First-principles data

monoclinic LaBN$_2$ (P2$_1$, monoclinic) / DFT-r2SCAN / unit cell volume (8 atoms): 105.2 Å³ / volume per atom: 13.15 Å³
rhombohedral HfSi$_6$C$_7$ (R3m, rhombohedral) / GFN1-xTB (tight binding) / unit cell volume (hexagonal axes): 503.1 Å³ / number of atoms in the cell: 42
tetragonal InBaNaP$_2$ (P$\bar{4}$m2, tetragonal) / PET-OMAD-S (machine-learned potential) / unit cell volume: 170.7 Å³ / number of formula units Z: 1
cubic AlSrRbF$_6$ (F$\bar{4}$3m, cubic) / DFT-r2SCAN / unit cell volume (Z = 4): 502.6 Å³ / volume per atom: 13.96 Å³